DFT results

## spinel CoMn2O4
r2SCAN+U results
unit cell volume: 305.2 Å³
number of formula units Z: 4

## Sr15NiCo8Nb8O48 (P1)
r2SCAN+U results
unit cell volume: 991.2 Å³
number of atoms in the cell: 80
volume per atom: 12.39 Å³